Simulation summary

With r²SCAN, we obtain for BaSrZnN₂ [I4mm, No. 107] a maximum phonon frequency of 761 cm⁻¹, a highest zone-center longitudinal optical phonon frequency of 761 cm⁻¹, an arithmetic mean of the phonon frequencies of 224 cm⁻¹, a Debye temperature Θ_D based on the mean phonon frequency ⟨ω⟩ of 429 K, a largest phonon band gap of 267 cm⁻¹ and a vibrational energy at 0 K of 41.6 meV/atom.